Simulation summary

| Formula | Symmetry | Theory | Site-resolved magnetic moment (Nb) [μ_B] | Site-resolved magnetic moment (Pt) [μ_B] |
|---|---|---|---|---|
| orthorhombic NbNi₅Pt₂ intermetallic | Pbam | r²SCAN | -0.09 | 0.11 |